Calculated properties

| Compound | Space group | Method | Cell volume V (12 atoms) [Å³] | Volume per atom [Å³] |
|---|---|---|---|---|
| MoTe4V | P-3m1 | rev-vdW-DF2 | 302.0 | 25.17 |